First-principles data

LiTl7S8O24F8 in Cm, #8 was studied in HSE06 hybrid DFT, where its unit-cell volume equals 1692 Å³ and its number of formula units Z equals 2. Mg2Sc2Au in I4/mmm, #139 was studied in DFT-LDA, where its unit-cell volume (10 atoms) equals 201.7 Å³ and its volume per atom equals 20.17 Å³. lithium monoboride in P6_3/mmc, #194 was studied in GGA-PBE, where its unit-cell volume (4 atoms) equals 43.20 Å³. Within MACE-MPA-0 (machine-learned potential), Ge3SSeTe in P3m1, #156 is found to have a unit-cell volume (6 atoms) of 145.1 Å³ and a volume per atom of 24.18 Å³. Within r2SCAN-L, WC-type zirconium monotelluride is found to have a unit-cell volume of 48.66 Å³, a number of formula units Z of 1 and a volume per atom of 24.33 Å³. Within HSE06 hybrid DFT, anti-ThCr2Si2-type Er2BiO2 in I4/mmm, #139 is found to have a unit-cell volume (10 atoms) of 198.1 Å³. Sc2Sn2O7 in C2/m, #12 was studied in HSE06 hybrid DFT, where its unit-cell volume (22 atoms) equals 315.9 Å³. TaTc2Ga in Fm-3m, #225 was studied in GGA-PBEsol, where its unit-cell volume (Z = 4) equals 237.0 Å³. Within MACE-MPA-0 (machine-learned potential), Mg3Cd5O8 in Pm, #6 is found to have a unit-cell volume of 240.0 Å³ and a number of formula units Z of 1. Within r2SCAN meta-GGA, Hf2SnO6 in P-3m1, #164 is found to have a unit-cell volume (Z = 1) of 96.61 Å³. Within GGA-PBE, KNaCl2 in P-3m1 is found to have a unit-cell volume of 109.9 Å³, a number of atoms in the cell of 4 and a volume per atom of 27.48 Å³. ordered Hf2.5Zr0.5Se4 in P1, #1 was studied in PET-MAD-S 1.6 (machine-learned potential), where its unit-cell volume equals 308.7 Å³, its number of atoms in the cell equals 14 and its volume per atom equals 22.05 Å³.